Computed values

r²SCAN gives Ti3Ni4As4 (Pm) a shear modulus G of 75.0 GPa, an elastic modulus of 193 GPa, a ν of 0.29, a ρ of 7.07 g cm⁻³, a bulk modulus of 151 GPa and a universal anisotropy factor AU of 0.09.